When MgTl$_2$SiTe$_3$Se (Cm) is calculated with PBEsol, the volume of the unit cell (Z = 2) is 467.7 Å³.
When ordered Ba$_{0.5}$Sr$_{0.5}$Zr$_{0.5}$Ti$_{0.5}$O$_3$ (F$\bar{4}$3m) is calculated with LDA, the volume of the unit cell is 514.3 Å³, the number of atoms in the cell is 40 and the volume per atom is 12.86 Å³.
When NbRu2Al (Fm-3m) is calculated with PET-OMAD-S (machine-learned potential), the volume of the unit cell is 229.6 Å³ and the number of formula units Z is 4.
We ran PET-OMat-S (machine-learned potential) on intermetallic Ta$_4$RuCo (I422) and found that its volume of the unit cell (12 atoms) is 198.0 Å³ and its volume per atom is 16.50 Å³.
When PdTe2 (P-3m1) is calculated with rVV10, the volume of the unit cell is 78.38 Å³, the number of atoms in the cell is 3 and the volume per atom is 26.13 Å³.
We ran PBEsol on intermetallic TiPtZn (P4/nmm) and found that its volume of the unit cell (Z = 2) is 91.93 Å³.
We ran PBE on CrCo$_2$BSb (Cmcm) and found that its volume of the unit cell is 252.0 Å³ and its number of formula units Z is 4.
When NiAs-type MnSe is calculated with LDA, the volume of the unit cell is 69.21 Å³, the number of formula units Z is 2 and the volume per atom is 17.30 Å³.
We ran rVV10 on C$_2$Cl$_4$N$_3$P (Cmcm) and found that its volume of the unit cell is 760.4 Å³, its number of atoms in the cell is 40 and its volume per atom is 19.01 Å³.
When the magnesium zinc cadmium sulfide Mg$_4$ZnCdS$_6$ (C2) is calculated with HSE06, the volume of the unit cell (Z = 2) is 427.3 Å³ and the volume per atom is 17.80 Å³.
When Zr$_6$Sb$_2$P (P$\bar{6}$2m) is calculated with r2SCAN, the volume of the unit cell (9 atoms) is 191.8 Å³ and the volume per atom is 21.31 Å³.
We ran PBEsol on intermetallic Pd$_3$Ir (C2/c) and found that its volume of the unit cell (Z = 4) is 229.6 Å³.